{"formula": "wolframite-type TaGaO4", "xc": "r²SCAN+U", "bulk modulus K [GPa]": 224}
{"formula": "V2Cs4Se7", "sg": "C2/m", "xc": "HSE06", "computed minimum direct band gap [eV]": 1.45, "computed band gap with SOC [eV]": 1.43}
{"formula": "Hf2IrSi2", "sg": "Immm", "xc": "HSE06", "volume per atom [Å3/atom]": 16.2}
{"formula": "MnCaSb2", "sg": "P4/nmm", "case": "(001) in-plane biaxial strain of +1.5%", "xc": "PBEsol", "volume per atom [Å3/atom]": 24.4}
{"formula": "TiBaN2", "sg": "P4/nmm", "xc": "evGW0", "computed Eg [eV]": 2.01}
{"formula": "SnRh6Sb", "sg": "Fm-3m", "xc": "r2SCAN", "interband ε2 at 0.5 eV": 45, "interband ε2 at 0.75 eV": 30, "interband ε2 at 1 eV": 36, "interband ε2 at 1.25 eV": 41, "interband ε2 at 1.5 eV": 49, "interband ε2 at 2 eV": 34}
{"formula": "SrLaO2(O2)", "sg": "Cm", "case": "(110) surface, ending in Sr over O, from the bulk band edges", "xc": "HSE06", "surface electron affinity [eV]": 2.14}
{"formula": "GaFe4Mn", "sg": "P3m1", "xc": "r2SCAN", "volume per atom [Å3/atom]": 12.0}
{"formula": "InY6As2Se3", "sg": "C2/m", "xc": "r²SCAN+rVV10", "N_4d(EF) of Y in states/(eV·Y atom)": 0.42, "N_5s(EF) of In in states/(eV·In atom)": 0.004, "N_5p(EF) of In in states/(eV·In atom)": 0.37, "N_4s(EF) of As in states/(eV·As atom)": 0.003, "N_4p(EF) of As in states/(eV·As atom)": 0.065, "N_4p(EF) of Se in states/(eV·Se atom)": 0.060}
{"formula": "Mg2FeTaN4", "sg": "P2/m", "xc": "r2SCAN", "remark": "not the ground state", "average DOS within approximately ±0.4 eV of the Fermi level [states/eV per atom]": 0.402, "largest atomic spin magnetic moment [μB]": 2.917}
{"formula": "MgZn3O4", "sg": "Pmn21", "case": "N on O's site, site 2a at 0 0.17 0.62", "xc": "r²SCAN with HSE06 band edges", "remark": "further charges may be stable", "number of unpaired electrons (q = 0)": 1, "number of unpaired electrons (q = -1)": 0.00}
{"formula": "SmBr3", "sg": "Cmcm", "xc": "r²SCAN+rVV10", "Sm phonon band center [cm-1]": 107, "Br phonon band center [cm-1]": 116}